Computed values

YCuTe₂ (space group P2/m) | PET-OMat-S (machine-learned potential) | E_f -0.9 eV per atom
LiMnAu (space group P4/nmm) | DFT-r2SCAN | E_f -0.3 eV per atom
Ni₇Au (space group Fm3̄m) | DFT-r2SCAN | E_f 0.1 eV per atom
ErCu4Al (space group P-6m2) | DFT-r2SCAN | E_f -0.3 eV per atom
Na3Ta2BiO9 (space group P-3m1) | DFT-r2SCAN | E_f -2.3 eV per atom
YZrIr (space group Pnma) | DFT-r2SCAN | E_f -0.8 eV per atom
Ti₆Ga₂O (space group Fm3̄m) | DFT-HSE06 | E_f -0.9 eV per atom
HfTaO4 (space group P2/m) | rev-vdW-DF2 | E_f -2.9 eV per atom